1. RbNa2TbCl6 in R3: DFT (PBEsol) unit cell volume (hexagonal axes) 851.1 Å³, number of formula units Z 3, volume per atom 28.37 Å³
2. NOBr (nitrosyl bromide) in Pnma: rVV10 unit cell volume (12 atoms) 239.0 Å³
3. Pb (lead) in Im-3m: DFT (PBE) unit cell volume 63.78 Å³, number of atoms in the cell 2
4. Co2Pb3 in P-4c2: DFT (PBEsol) unit cell volume 391.8 Å³, number of atoms in the cell 20, volume per atom 19.59 Å³